{"compound": "TiSiC2", "space_group": "P63mc", "method": "PBE", "unit cell volume (Z = 2) [Å³]": 94.67}
{"compound": "PrH2", "space_group": "Fm-3m", "method": "LDA", "unit cell volume (12 atoms) [Å³]": 163.1}
{"compound": "ordered Mg0.5Cd0.5Te", "space_group": "P-4m2", "method": "r²SCAN-L", "conventional cell volume (4 atoms) [Å³]": 137.6, "volume per atom [Å³]": 34.40}
{"compound": "Zn2(NH2)F3", "space_group": "P222_1", "method": "r²SCAN+rVV10", "cell volume [Å³]": 176.2, "number of formula units Z": 2}
{"compound": "K3Ba", "space_group": "Fm-3m", "method": "PBEsol", "volume of the conventional unit cell (Z = 4) [Å³]": 1087}
{"compound": "LaInSb", "space_group": "P4/nmm", "method": "PBEsol", "volume of the conventional unit cell [Å³]": 562.3, "number of atoms in the cell": 18, "volume per atom [Å³]": 31.24}
{"compound": "LiAlO2", "space_group": "R-3m", "method": "r2SCAN", "conventional cell volume (hexagonal axes, Z = 9) [Å³]": 289.8}
{"compound": "M'-type GdTaO4", "method": "HSE12s", "cell volume V [Å³]": 150.5, "number of formula units Z": 2, "volume per atom [Å³]": 12.54}
{"compound": "Ca3SeC3", "space_group": "P-6m2", "method": "LDA", "unit cell volume (7 atoms) [Å³]": 125.3, "volume per atom [Å³]": 17.89}
{"compound": "Te2S5", "space_group": "P-1", "method": "r²SCAN+rVV10", "unit cell volume (Z = 2) [Å³]": 400.8}
{"compound": "SrZrRu3Sn2", "space_group": "P4/nmm", "method": "r²SCAN+rVV10", "conventional cell volume (14 atoms) [Å³]": 283.5}
{"compound": "BiIn2AlS6", "space_group": "C2/c", "method": "r²SCAN+rVV10", "unit cell volume [Å³]": 999.6, "number of atoms in the cell": 40, "volume per atom [Å³]": 24.99}
{"compound": "Sr2OsH6", "space_group": "Fm-3m", "method": "r2SCAN", "volume of the conventional unit cell [Å³]": 441.7, "number of atoms in the cell": 36}
{"compound": "MgCdSe2", "space_group": "R3m", "method": "PBEsol", "unit cell volume (hexagonal axes) [Å³]": 326.1, "number of formula units Z": 3, "volume per atom [Å³]": 27.17}
{"compound": "CuInW2O8", "space_group": "C2/c", "method": "PBEsol", "volume of the conventional unit cell [Å³]": 550.3, "number of atoms in the cell": 48}
{"compound": "Ti4Cd3Hg", "space_group": "I4/mmm", "method": "PBEsol", "conventional cell volume [Å³]": 286.5, "number of formula units Z": 2}